Computed values

Zr3NiIr2Ga3 (space group P-62m) was studied in r²SCAN, where its Fermi-level density of states g(EF) in the presence of SOC equals 0.34 per eV per atom.

Eu on Li's site in Li4GeO4 (space group Cmcm) (site 8g at 0.15 0.27 0.25) was studied in r2SCAN with HSE06 band edges, where its number of unpaired spins in charge state +2 equals 6, its number of unpaired spins in charge state +1 equals 7 and its number of unpaired spins in charge state -1 equals 7.

C on N's site in Mg2VN3 (space group Cmc21) (site 4a at 0 0.36 0.13) was studied in r2SCAN with HSE06 band edges, where its number of unpaired spins in charge state +3 equals 0.00, its number of unpaired spins in charge state +1 equals 0.00, its number of unpaired spins in charge state 0 equals 1 and its number of unpaired spins in charge state -1 equals 0.00.

Within HSE, In2 Mg2 S4 Se1 (space group P-3m1, #164) is found to have a calculated energy band gap of 1.3 eV.

Cu1 I6 Zr1 (space group C2, #5) was studied in r2SCAN+U+rVV10, where its magnetic moment per atom equals 0.0 Bohr magnetons per atom.

a GaSb0.125As0.875/Ge heterostructure on GaAs(110) was studied in HSE06 + spin-orbit coupling (remark: this method failed a lab check: barrier for electrons), where its conduction band lineup (Ge measured from GaSb0.125As0.875) equals 0.004 eV.

Within r²SCAN, Co1 Ga1 Hf1 (space group P-62m, #189) is found to have a hafnium 5d occupation number per atom of 3.1, an occupied Hf 5d band centre relative to EF of -2.44 eV, a cobalt 3d occupation number per atom of 7.9, an occupied Co 3d band centre relative to EF of -1.86 eV, a gallium 4s occupation number per atom of 1.1 and an occupied Ga 4s band centre relative to EF of -7.00 eV.

NiAs-type RhBi (space group P63/mmc) was studied in PBEsol + spin-orbit coupling, where its ΔSC equals 0.70 meV, its relative width of the superconducting gap distribution equals 52 %, its London magnetic penetration depth equals 48 nm, its ξ equals 97 nm, its phonon-enhanced Sommerfeld coefficient equals 6.1 mJ/(K² mol of formula units) and its N_↑(EF) + N_↓(EF) equals 0.68 per eV per atom.

Gd3 Hg1 In2 Mg3 (space group P-62m, #189) was studied in r²SCAN, where its Mg quadrupolar coupling magnitude equals 0.595 MHz, its highest Mg NQR frequency equals 0.161 MHz, its electric field gradient Vzz at In equals -8.79 ×10²¹ V/m², its EFG asymmetry parameter η at the In site equals 0.03, its In quadrupolar coupling magnitude equals 164 MHz and its highest In NQR frequency equals 27.3 MHz.

Sr10Sb2Te7 (space group I-4m2) was studied in an optimally tuned hybrid (PBE-based), where its tuned short-range Hartree–Fock exchange fraction equals 36.7 % and its Wannier spread Ω of the orbital used for tuning equals 4.03 Å².

LaMgGeBr (space group R-3m) was studied in r2SCAN+rVV10, where its pressure derivative of the band gap equals -42.4 meV/GPa, its calculated V(dE_g/dV) equals 1.18 eV, its calculated V(∂Eg^dir/∂V) equals 1.05 eV and its bulk modulus equals 27.7 GPa.

ZnTe(100) [F-43m] on BaTiO3(100) [Amm2] was studied in r2SCAN+rVV10, where its work of separation per unit area equals 0.65 J m-2, its shortest distance across the interface equals 2.06 Å and its dipole potential step across the interface equals 0.93 eV.

Ni2ZnAl (space group P4/mmm) was studied in r²SCAN (remark: metallic, and in good metals electrons carry most of the heat), where its electronic thermal conductivity LσT at 300 K (Wiedemann–Franz) equals 93 W m-1 K-1, its B/G equals 3.31, its longitudinal sound velocity equals 5.70 km s⁻¹, its vt equals 2.64 km s⁻¹, its average speed of sound equals 2.98 km s⁻¹, its θ_Debye equals 391 K and its minimal lattice thermal conductivity (k_min) equals 1.2 W m-1 K-1.

Within r2SCAN+rVV10, CrO3 (space group C2/c) is found to have a conduction-band density-of-states effective mass of 19 mₑ, an effective density of states in the conduction band at 300 K of 2e+21 per cm³, a splitting between the lowest and second-lowest conduction bands of 0.00 eV, a mh* of 4.9 mₑ, a valence band DOS mass of 8.9 mₑ and an effective DOS Nv (T = 300 K) of 6.7e+20 per cm³.

Within r²SCAN, π-ErBO3 is found to have a square root of the per-axis mean-square displacement (MSD) of Er at 298 K of 0.059 Å, a square root of the per-axis mean-square displacement (MSD) of B at 298 K of 0.061 Å and a square root of the per-axis mean-square displacement (MSD) of O at 298 K of 0.069 Å.

Within HSE, monoclinic BaCO3 (under 8 GPa) is found to have a calculated smallest valence-to-conduction band gap at the same k-point of 6.752 eV.

Al1 Ga2 N2 P1 (space group Imm2, #44) ((001) biaxial strain, ε∥ = +2.4%, ε⊥ = 0) was studied in PET-MAD-S 1.6 (machine-learned potential), where its E(ε) − E(0) equals 14.40 meV per atom and its direction-averaged in-plane stress σip (positive for tension) equals 6.624 GPa.

Cs5 O1 Sb1 (space group Immm, #71) was studied in r2SCAN+rVV10 shifted to the HSE06 gap, where its n(0) equals 2.48, its high-frequency dielectric constant equals 6.13, its refractive index at 589 nm equals 2.98, its Δn(λ → ∞) equals 0.055, its birefringence Δn at 589 nm equals 0.493 and its E_onset (direct absorption, α = 1/μm) equals 1.33 eV.

Ti2Rh4Zn3 (space group P-3m1) was studied in r²SCAN, where its interband part of Im ε(ω) at a photon energy of 3 eV equals 20 and its interband part of Im ε(ω) at a photon energy of 5 eV equals 7.9.

Within HSE06 + spin-orbit coupling, α-Na2S2 (space group P-62m) is found to have a S_undoped(900 K) of -692 uV/K.

The point defect Bi_Ta in tantalum-oxygen glass (28.6 at.% Ta and 71.4 at.% O) was studied in HSE (remark: this method failed its lab check; a learned potential made the glass; often metastable), where its σ of ε(-2/-3) − E_VBM over sites equals 0.20 eV.

Li1 Mn1 Pa1 S4 (space group Imma, #74) was studied in r²SCAN, where its CBM effective mass equals 6.40 mₑ.

Within r²SCAN, As6 Ir7 Mg4 (space group Im-3m, #229) is found to have a ΔSC of 0.38 meV, a relative width of the superconducting gap distribution of 21 %, a London magnetic penetration depth of 94 nm, a ξ of 120 nm, a phonon-enhanced Sommerfeld coefficient of 23 mJ/(K² mol of formula units) and a N_↑(EF) + N_↓(EF) of 0.35 per eV per atom.

Within HSE06 + spin-orbit coupling, As2 Ta1 (space group C2/m, #12) is found to have a relaxation-time-normalized conductivity at 300 K (undoped, third-highest principal value) of 4.2 ×10¹⁸ per Ω m s, a relaxation-time-normalized conductivity at 600 K (undoped, third-highest principal value) of 9.1 ×10¹⁸ per Ω m s and a relaxation-time-normalized conductivity at 900 K (undoped, third-highest principal value) of 15 ×10¹⁸ per Ω m s.

B2 H8 Mn1 (space group P-4n2, #118) was studied in r²SCAN, where its bulk elastic modulus equals 31 GPa.

Within r²SCAN, Al1 Co2 W1 (space group P4/mmm, #123) is found to have a bulk elastic modulus of 182 GPa.

Within r²SCAN, La2MnIr4Si3 (space group P-4m2) is found to have a lanthanum 5d occupation number per atom of 2.2, an occupied La 5d band centre relative to EF of -3.05 eV, a lanthanum 4f occupation number per atom of 0.2, an occupied La 4f band centre relative to EF of -2.26 eV, a manganese 3d occupation number per atom of 5.6 and an occupied Mn 3d band centre relative to EF of -2.95 eV.

Na2Mg(SO3)2·2H2O (space group P-1, #2) was studied in HSE, where its calculated electronic band gap of a single layer equals 5.63 eV.

Within HSE, Al2 Li1 Y3 (space group P4/mmm, #123) (lattice parameters set to Sc3LiAl2 values) is found to have a min. optical phonon freq. at Γ (imag. as negative) of 100.2 1/cm.

Within r2SCAN+rVV10, Ag1 Cr1 F1 O3 (space group C2/m, #12) is found to have a mean atomic volume of 14 Å³ per atom.

O1 Sr2 Te1 (space group P4/nmm, #129) was studied in r2SCAN+rVV10, where its r.m.s. amplitude of thermal vibration of Sr along the c-axis at T = 298 K equals 0.111 Å, its u_rms of Sr perpendicular to c at 298 K equals 0.103 Å, its r.m.s. amplitude of thermal vibration of O along the c-axis at T = 298 K equals 0.095 Å, its u_rms of O perpendicular to c at 298 K equals 0.101 Å, its r.m.s. amplitude of thermal vibration of Te along the c-axis at T = 298 K equals 0.106 Å and its u_rms of Te perpendicular to c at 298 K equals 0.107 Å.

HfNiBC (space group P4/nmm) was studied in r²SCAN, where its hafnium 5d occupation number per atom equals 2.8, its occupied Hf 5d band centre relative to EF equals -4.43 eV, its nickel 3d occupation number per atom equals 8.7, its occupied Ni 3d band centre relative to EF equals -2.78 eV, its boron 2p occupation number per atom equals 2.7 and its occupied B 2p band centre relative to EF equals -5.28 eV.